Formula	Space group	Functional	Remark	Magnetic moment [μB/formula unit]
Ca6Bi2S9	P-31m	r2SCAN+rVV10	-	0.00
Ni4LaCa	F-43m, No. 216	r2SCAN+rVV10	-	0.00
Bi2InPu	P4/mmm, No. 123	r²SCAN	-	0.00
Heusler InTiPd2	-	vdW-DF-cx	-	0.00
scandium monoxide	Pmmn, No. 59	r²SCAN	-	0.00
FePtPdNi	Pmmm	GGA-PBE	-	4.65
Nb8TiZr	R3m, No. 160	r²SCAN	-	0.00
V24Si24SbAs22Te	P4mm, No. 99	r²SCAN	-	0.00
CaLa3SnSe3	Pm-3m	r2SCAN+rVV10	-	0.00
PtCoSc4	I422, No. 97	r²SCAN	-	1.51
GaZnMgLi	F-43m, No. 216	r²SCAN	-	0.00
NiBe3Al2	P63/mmc	r²SCAN	-	0.00
NaY2Al7C7	P-6m2	r²SCAN	-	0.00
NbTi2Si	Cmcm, No. 63	r²SCAN	-	0.00
AlIr2Sr2	C2/c, No. 15	GGA-PBE	-	0.00
LaHfNbO6	P312	GGA-PBE	-	0.00
cuprostibite (dicopper antimonide)	-	GGA-PBE	-	0.00
trimolybdenum phosphide	I-42m, No. 121	r²SCAN	-	0.00
Cr2VO4	I41md	r2SCAN+U	the magnetic order is undecided	9.00
vanadyl molybdate	P4/n, No. 85	PBE0	in its own antiferromagnetic order	0.00
AlInZnO4	Cmcm, No. 63	HSE	-	0.00
Ni3Pd2PtMn4	P4mm, No. 99	r2SCAN+SOC	another spin order may be lower	18.86
Ni2TlSbTe2	P63/mmc, No. 194	r²SCAN	-	0.00
TaVO4	P-4m2, No. 115	optB86b-vdW+U	another spin order may be lower	2.00
MgMn8O13	R-3	r²SCAN	another spin order may be lower	31.99
RhGaCuO4	P4122, No. 91	r²SCAN	-	1.00
Th2TeSe	R-3m, No. 166	r2SCAN+rVV10	-	0.00
Ti2Pb3C3Sn2	R3m, No. 160	GGA-PBEsol	another spin order may be lower	2.24
InTi3O6	R3, No. 146	GGA-PBE	another spin order may be lower	2.98
BeHg2Cu5Ge2Te10	I-42m, No. 121	r²SCAN	-	0.00
Ni6Pd2Co	C2/m, No. 12	r²SCAN	another spin order may be lower	7.04
KCuS	Cmcm	r2SCAN+rVV10	-	0.00